Crystal & Symmetry & Method & Calculated fundamental gap from G0W0 without electron–hole interaction [eV] \\
\hline
HfSnO$_{4}$ & P2/c, #13 & G0W0 from r2SCAN, before the exciton & 5.66 \\
wollastonite (CaSiO$_{3}$) & P-1, #2 & G0W0 from r2SCAN, before the exciton & 8.07 \\